- Eu1 F1 O1 in No. 166, at T = 300 K: DFT-r2SCAN lattice thermal conductivity 8.3 W/(m K), κ_lat without phonon-isotope scattering 8.4 W/(m K), κ_L at 100 nm grain size 5.4 W/(m K), lattice component of thermal diffusivity 3.3 mm²/s, C_V per unit volume 2.54 MJ/(m³ K), C_v-weighted anharmonic phonon linewidth as % of frequency 2.1